When tetragonal Cu₃Au₅ in I4mm is calculated with HSE06 hybrid DFT, the cell volume (16 atoms) is 249.4 Å³.